First-principles data

formula, symmetry, case, theory, remark, result
Pm-3m SrTl(100) on Pnnm In4Te3(100), -, -, r²SCAN+rVV10 with HSE06 band edges, this method failed a lab check: a barrier's change between two metals on one substrate, electron barrier 0.01 eV; hole barrier 0.45 eV
lithium peroxide (Li2O2), #71, p-type transport, HSE06 with spin–orbit coupling, -, Seebeck coefficient at 600 K (doping 1e+18 per cm³) 708 μV/K; Seebeck coefficient at 600 K (doping 1e+19 per cm³) 510 μV/K; Seebeck coefficient at 600 K (doping 1e+20 per cm³) 316 μV/K; Seebeck coefficient at 600 K (doping 1e+21 per cm³) 148 μV/K
ZnAlSbTe, #31, -, r2SCAN, -, bulk modulus 52 GPa
Li4P2O8·4H2O, #14, -, r2SCAN, -, mean electron effective mass 8.50 m_e